Simulation summary

* 1T-zirconium diselenide [#164]: an optimally tuned hybrid (PBE-based, with a spin-orbit correction) computed excess of the least direct gap over the band gap, by the optimally tuned hybrid 0.82 eV